DFT results

With r²SCAN, we obtain for MgH4C4O6 (space group I222, #23) a formation energy relative to the convex hull of 146 meV atom⁻¹, a cohesion energy of 5.05 eV atom⁻¹ and a mass per unit volume of 2.16 g/cm³. Calculations on Ca2 Cl8 Pu1 Tl1 (space group P2/m, #10) with HSE06 yield a calculated E_gap of 3.25 eV. With r2SCAN+rVV10 with HSE06 band edges, we obtain for Cr_Sn in Ag2 Be1 Se4 Sn1 (space group I-42m, #121) (remark: further charges may be stable) an acceptor ionization energy (-/0) of 0.64 eV and a (-/0) charge transition level below the CBM of 0.08 eV. Calculations on La1 O12 P2 S1 Ta1 (space group Cc, #9) with r²SCAN yield a main component V_zz of the EFG tensor at La of 20.8 ×10²¹ V/m², a quadrupole asymmetry parameter for lanthanum of 0.47, a magnitude of C_Q(La) of 104 MHz, a highest ν_NQR(La) of 21.7 MHz, a main component V_zz of the EFG tensor at Ta of -20.5 ×10²¹ V/m² and a quadrupole asymmetry parameter for tantalum of 0.44. Calculations on In_Si substitutional impurity at the NiSi(101)∥Si(111) interface (at a coverage of 1.95 × 10¹⁴ atoms cm⁻²) with r²SCAN (remark: an idealized interface; this method failed its lab check) yield a total energy with the impurity replacing Si in the interior of Si minus that with it at the main interface site of 1.45 eV, an E(Si site, 6th atomic layer of Si) − E(main interface site) of 1.40 eV, a dopant energy on the Si lattice site in the third Si atomic layer from the interface, relative to the primary interface site of 1.14 eV, an energy with respect to the main interfacial site when replacing Si in the first atomic layer of silicon of 1.03 eV, an energy on the Si site in the first atomic layer of NiSi relative to the main interface site of 0.00 eV and a site energy when replacing silicon in the second atomic layer of NiSi, with the main interface site taken as zero of 0.45 eV. Calculations on the (0 0 1) surface plane of barite (BaSO4) with r²SCAN yield a γ_surf of 0.41 J/m^2. Calculations on Br6 Ce1 Na2 (space group R-3, #148) with r²SCAN yield a r2SCAN E_g w/o SOC of 1.51 eV. With HSE06, we obtain for Fe in place of Al, Ga or In at the interface of In0.5Al0.5As on In0.5Ga0.5As(001) (1.44×10¹⁴ per cm²) an energy difference ΔE (Ga site in the bulk-like region of In0.5Ga0.5As minus main interfacial site) of -0.01 eV, a total energy with the impurity replacing Ga in the fourth atomic layer of In0.5Ga0.5As minus that with it at the main interface site of 0.00 eV, a site energy when replacing gallium in the second atomic layer of In0.5Ga0.5As, with the main interface site taken as zero of 0.00 eV and an energy difference ΔE (Al site in the bulk-like region of In0.5Al0.5As minus main interfacial site) of 0.05 eV.